| crystal | symmetry | functional | result |
|---|---|---|---|
| HfTe | P4/nmm | r2SCAN+rVV10 | layer exfoliation energy 32.0 meV/Å^2; non-dispersion part of the exfoliation energy 10.03 meV/Å^2 |
| SnSe₅ | C2/m | r2SCAN+rVV10 | layer exfoliation energy 19.0 meV/Å^2; exfoliation energy 78 meV per atom; single-layer ionization energy (IE) 6.07 eV |
| HgV₂O₂F₈ | P-1 | r2SCAN+rVV10 | layer exfoliation energy 16.7 meV/Å^2; exfoliation energy 32 meV per atom; single-layer ionization energy (IE) 9.95 eV; depth of the monolayer conduction band minimum below the vacuum level 6.52 eV |
| FeSb₂Se₄ | C2/m | r2SCAN+rVV10 | layer exfoliation energy 25.2 meV/Å^2; exfoliation energy 92 meV per atom; single-layer ionization energy (IE) 4.50 eV |
| Nb₃Te₂ | I4/mmm | vdW-DF3-opt2 | layer exfoliation energy 29.6 meV/Å^2 |
| PtTiS₄ | P2/m | r2SCAN+rVV10 | layer exfoliation energy 20.8 meV/Å^2; exfoliation energy 71 meV per atom; single-layer ionization energy (IE) 6.22 eV |
| Au₂SnF₈ | P-1 | r2SCAN+rVV10 | layer exfoliation energy 21.6 meV/Å^2; exfoliation energy 72 meV per atom; single-layer ionization energy (IE) 9.26 eV |
| MgHfCl₆ | P-31c | r2SCAN+rVV10 | layer exfoliation energy 11.1 meV/Å^2; exfoliation energy 48 meV per atom; single-layer ionization energy (IE) 8.51 eV |
| YbI₂ | P-3m1 | r2SCAN+rVV10 | layer exfoliation energy 11.5 meV/Å^2; exfoliation energy 64 meV per atom; single-layer ionization energy (IE) 3.65 eV |